rSCAN predicts that As1 Au1 Ca2 (space group #225) has a volume of the unit cell of 378.2 Å³ and a number of atoms in the cell of 16. r²SCAN+U predicts that YFe2O4 (space group P21/m) has a volume of the unit cell (14 atoms) of 176.4 Å³. r²SCAN gives Gd1 O6 Sb1 Ti1 (space group #149) a volume of the unit cell of 115.0 Å³, a number of atoms in the cell of 9 and a volume per atom of 12.78 Å³. SevenNet-l3i5 (machine-learned potential) predicts that Cu2 Ni1 Pt1 (space group #160) has a volume of the unit cell (hexagonal axes, 12 atoms) of 155.7 Å³ and a volume per atom of 12.98 Å³. PET-MAD-S 1.6 (machine-learned potential) gives Pt4 Ru1 (space group #139) a volume of the unit cell (Z = 2) of 149.4 Å³. rMS-RPBEl predicts that Mg1 Pb1 S1 Se1 (space group #1) has a volume of the unit cell of 221.0 Å³, a number of formula units Z of 2 and a volume per atom of 27.63 Å³. r²SCAN gives Au1 Ba1 In1 O4 (space group #15) a volume of the unit cell (56 atoms) of 896.6 Å³. SevenNet-0 (machine-learned potential) gives C1 Si3 (space group #160) a volume of the unit cell (hexagonal axes, Z = 3) of 173.7 Å³. r²SCAN+rVV10 predicts that Pt6 Rb7 Sb4 (space group #166) has a volume of the unit cell (hexagonal axes) of 1506 Å³ and a number of formula units Z of 3. r²SCAN gives Ag1 Pd1 Sc2 (space group #123) a volume of the unit cell of 75.52 Å³, a number of atoms in the cell of 4 and a volume per atom of 18.88 Å³. r²SCAN predicts that Al1 Pt1 V6 (space group #200) has a volume of the unit cell (8 atoms) of 109.0 Å³ and a volume per atom of 13.63 Å³. r²SCAN+rVV10 predicts that Ca1 Ge4 Sn3 Te8 (space group #8) has a volume of the unit cell of 938.2 Å³, a number of atoms in the cell of 32 and a volume per atom of 29.32 Å³. SevenNet-0+D3(BJ) (machine-learned potential) predicts that ZrRuN2 (space group R-3m) has a volume of the unit cell (hexagonal axes, 12 atoms) of 127.2 Å³. r²SCAN+U predicts that O3-type sodium chromium oxide has a volume of the unit cell (hexagonal axes, 12 atoms) of 121.9 Å³ and a volume per atom of 10.16 Å³. PET-OMAD-S (machine-learned potential) predicts that NaLuS2 (sodium lutetium sulfide) (space group #12) has a volume of the unit cell of 169.8 Å³ and a number of formula units Z of 2. HSE06+D3 gives Ba1 O1 Se1 Si1 Te1 (space group #19) a volume of the unit cell (20 atoms) of 504.8 Å³ and a volume per atom of 25.24 Å³.